Calculated properties

Within r²SCAN, MnPt5 [Cmmm] is found to have a maximum magnetic moment on an individual atom of 4.09 Bohr magnetons, a saturation magnetisation μ_0M_s of 0.67 T, a spin polarization ratio at the Fermi energy (absolute value) of 23 % and an energy of the lowest non-ferromagnetic order relative to the ferromagnetic state of 5 meV per magnetic atom.
Within r²SCAN, Cu4MnSe4 [R-3m] (remark: the magnetic order is undecided) is found to have a maximum magnetic moment on an individual atom of 4.33 Bohr magnetons, a saturation magnetisation μ_0M_s of 0.29 T and a spin polarization ratio at the Fermi energy (absolute value) of 38 %.
Within r2SCAN+U, Mo20O49 [P1] is found to have a maximum magnetic moment on an individual atom of 1.63 Bohr magnetons, a saturation magnetisation μ_0M_s of 0.02 T and an energy of the lowest non-ferromagnetic order relative to the ferromagnetic state of -22 meV per magnetic atom.
Within r2SCAN+U, Li<sub>4</sub>Ni<sub>3</sub>Ti<sub>5</sub>O<sub>16</sub> [P2/m] is found to have a maximum magnetic moment on an individual atom of 1.67 Bohr magnetons, a saturation magnetisation μ_0M_s of 0.00 T and an energy of the lowest non-ferromagnetic order relative to the ferromagnetic state of -1 meV per magnetic atom.
Ba<sub>4</sub>Y<sub>2</sub>Fe<sub>2</sub>O<sub>11</sub> [Pmc2<sub>1</sub>] was studied in r2SCAN+U, where its maximum magnetic moment on an individual atom equals 3.23 Bohr magnetons, its saturation magnetisation μ_0M_s equals 0.00 T and its energy of the lowest non-ferromagnetic order relative to the ferromagnetic state equals -2 meV per magnetic atom.
Sc<sub>3</sub>ZrN [C2/m] was studied in r²SCAN (remark: the magnetic order is undecided), where its maximum magnetic moment on an individual atom equals 0.48 Bohr magnetons, its saturation magnetisation μ_0M_s equals 0.09 T, its spin polarization ratio at the Fermi energy (absolute value) equals 21 % and its energy of the lowest non-ferromagnetic order relative to the ferromagnetic state equals 0.0 meV per magnetic atom.
Within r2SCAN+U+rVV10, Ga<sub>2</sub>TiO<sub>4</sub>Se [C2] is found to have a maximum magnetic moment on an individual atom of 0.65 Bohr magnetons, a saturation magnetisation μ_0M_s of 0.00 T and an energy of the lowest non-ferromagnetic order relative to the ferromagnetic state of -6 meV per magnetic atom.
ZrTiVMn<sub>2</sub>Ni [Cm] was studied in r²SCAN, where its maximum magnetic moment on an individual atom equals 2.91 Bohr magnetons, its saturation magnetisation μ_0M_s equals 0.24 T and its spin polarization ratio at the Fermi energy (absolute value) equals 15 %.